First-principles data

Formula  Symmetry  System  Method  Remark  Result
Ca$_{3}$RhIn$_{3}$Sn$_{2}$  P$\bar{6}$2m  -  r2SCAN meta-GGA  -  elastic stiffness constant C$_{11}$ 93.2 GPa; elastic stiffness constant C$_{12}$ 40.1 GPa; elastic stiffness constant C$_{13}$ 40.3 GPa; elastic stiffness constant C$_{33}$ 86.1 GPa; elastic stiffness constant C$_{44}$ 43.1 GPa
Bi$_{4}$Ru$_{6}$O$_{19}$  P1  -  r2SCAN meta-GGA  -  calculated band gap 0.20 eV
amorphous germanium-arsenic-selenium-sulfur (22 at.% Ge, 9 at.% As, 62 at.% Se and 7 at.% S)  -  -  r2SCAN with HSE06's shift  a learned potential made the glass  index of refraction at 1550 nm 2.419
Zr3AgO  Pm-3m  -  r2SCAN meta-GGA  -  mean atoms-in-molecules (AIM) charge on Zr 1.10 e; mean atoms-in-molecules (AIM) charge on Ag -1.69 e; mean atoms-in-molecules (AIM) charge on O -1.60 e
PtB  P$\bar{3}$m1  -  r2SCAN meta-GGA  -  TCR at 300 K 0.38 % per K; ρ(77 K) 2.3 μΩ·cm; ρ$_{wire}$ (8 nm, 300 K, best of three axes) 31 μΩ·cm; current-weighted MFP at 300 K 33 nm; Drude relaxation time at 300 K 38 fs; electronic thermal conductivity from the Wiedemann–Franz law at 300 K 63 W m-1 K-1
delafossite YCuO$_{2}$  R$\bar{3}$m  -  r2SCAN meta-GGA  -  lowest zone-center optical phonon frequency (negative if imaginary) 126.6 cm⁻¹; mean electronic dielectric constant ε$_{∞}$ 4.633; long-wavelength refractive index n$_{∞}$ averaged over polarisation directions 2.152; refractive index difference n$_{e}$ − n$_{o}$ -0.157
ThRh$_{2}$Ge$_{2}$  I4/mmm  dilute-limit P incorporation  r2SCAN meta-GGA  it replaces Ge  E$_{sol}$ at the solubility limit 0.37 eV; solute misfit volume -4.2 Å³ per solute atom
Pt10AlGaAs2  I4/mmm  -  HSEsol  -  volume 15.2 Å³ per atom
pyrite-type RuSe$_{2}$  -  n-type carriers  r2SCAN + spin-orbit coupling  The undoped crystal's own electrons and holes change the coefficient by 10 μV/K or more up to 10¹⁸ per cm³ at 600 K and up to 10¹⁹ at 900 K, and the second set's often at heavier doping and lower temperature too. Those values hang on the gap, and on giving electrons and holes the same relaxation time. r2SCAN usually makes a gap too narrow. HSE06 gives these bands a gap of 1.24 eV  peak τ-scaled power factor σS²/τ at 300 K 2.3 ×10¹⁰ W/(m K² s); peak τ-scaled power factor σS²/τ at 600 K 6.2 ×10¹⁰ W/(m K² s); peak τ-scaled power factor σS²/τ at 900 K 11 ×10¹⁰ W/(m K² s)
CaMg$_{6}$Zr  P$\bar{6}$m2  -  r2SCAN meta-GGA  -  ω$_{p}$ 3.15 eV; root-mean-square Fermi velocity 3.53 ×10⁵ m/s; ρλ 19.9 ×10⁻¹⁶ Ω m²; lowest Drude plasma frequency 2.76 eV; highest plasma frequency ω$_{p}$ in any direction 3.33 eV; best-axis ρλ 19.1 ×10⁻¹⁶ Ω m²
CaPdCu4  Cmmm  -  r2SCAN meta-GGA  -  magnetic moment 0.00 μB/atom
SrSc2O4  Fd-3m  holes  r2SCAN + spin-orbit coupling  -  peak τ-scaled power factor σS²/τ at 300 K 36 ×10¹⁰ W/(m K² s); peak τ-scaled power factor σS²/τ at 600 K 53 ×10¹⁰ W/(m K² s); peak τ-scaled power factor σS²/τ at 900 K 54 ×10¹⁰ W/(m K² s)
BaBiSbO6  P312  -  GGA-PBEsol  -  VRH shear modulus G 35.24 GPa; Hill Young's modulus E$_{H}$ 92.69 GPa; highest Gamma-point phonon wavenumber of the calculated cell 621.7 cm⁻¹; mixing energy relative to BaSb$_{2}$O$_{6}$ and BaBi$_{2}$O$_{6}$ in the P$\bar{3}$1m structure 3.066 meV per atom; Voigt-Reuss-Hill Poisson ratio ν$_{VRH}$ 0.315; isotropic aggregate V$_{P}$ 4.556 km s⁻¹
Hf4SnGeN2  P-6m2  119Sn Mössbauer spectrum  r2SCAN meta-GGA  -  Sn isomer shift relative to CaSnO$_{3}$ or SnO$_{2}$ 1.94 mm/s; quadrupole splitting (QS) at the Sn site 1.91 mm/s; electric field gradient (EFG) V$_{zz}$ at tin nuclei -23.1 ×10²¹ V/m²; EFG asymmetry (Sn) 0.00
MgAu3Zn3  R-3  -  r2SCAN meta-GGA  metallic, and in good metals electrons carry most of the heat  K/μ 3.00; longitudinal sound velocity 3.65 km s⁻¹; sound velocity v$_{T}$ (shear mode) 1.75 km s⁻¹; mean sound speed 1.97 km s⁻¹; θ$_{D}$ 227 K; κ$_{min}$ 0.60 W m-1 K-1
Ba3Zn2Ga  C2/c  -  r2SCAN meta-GGA  -  cohesive energy 2.27 eV per atom; mass density 4.92 g/cc
IrMoO6  P21/c  -  r2SCAN meta-GGA  -  mass density 6.27 g/cc; formation energy with respect to competing phases 123 meV per atom; cohesive energy 5.00 eV per atom; N(E$_{F}$) 0.15 per eV per atom
Zn$_{3}$TeS$_{2}$  Cc  lithium substitutional on zinc (Li$_{Zn}$), site 4a at 0.04 0.24 0.5, in the growth that favours it most  r2SCAN with HSE06 band edges  further charges may be stable  defect formation energy at the valence band maximum (q = 0) 0.73 eV; defect formation energy at the valence band maximum (q = -1) 1.19 eV
film of TaRuSb(110) (F$\bar{4}$3m) on As$_{2}$Se$_{3}$(010) (P2$_{1}$/c)  -  -  r2SCAN+rVV10 with HSE06 band edges  -  ΔE$_{v}$ (TaRuSb relative to As$_{2}$Se$_{3}$) 0.70 eV; ΔE$_{c}$ (TaRuSb relative to As$_{2}$Se$_{3}$) -0.01 eV
YPt$_{2}$B  P6$_{2}$22  -  r2SCAN + spin-orbit coupling  The undoped crystal's own electrons and holes change the coefficient by 10 μV/K or more up to 10²¹ per cm³ at 300 K, up to 10²¹ at 600 K and up to 10²¹ at 900 K, and the second set's often at heavier doping and lower temperature too. Those values, of which some even have their sign reversed, hang on the overlap, and on giving electrons and holes the same relaxation time. r2SCAN can close a real gap. HSE06 gives these bands no gap  S$_{undoped}$(300 K) -9 μV K⁻¹; S$_{undoped}$(600 K) -18 μV K⁻¹; S$_{undoped}$(900 K) -30 μV K⁻¹
Sr$_{3}$Ag$_{2}$Si$_{4}$  C2/m  -  r2SCAN meta-GGA  -  volume 24.4 Å³ per atom
film of Ir(001) on rock salt-type MgO(001)  -  -  r2SCAN+rVV10 with HSE06 band edges  -  Schottky barrier height for electrons 3.90 eV
CaNi$_{2}$As$_{2}$  P4/nmm  -  PET-OMAD-S (machine-learned potential)  -  volume 16.0 Å³ per atom
CaLaCu2  Amm2  -  r2SCAN meta-GGA  -  imaginary part of the interband dielectric function at 3 eV 6.8; imaginary part of the interband dielectric function at 5 eV 4.6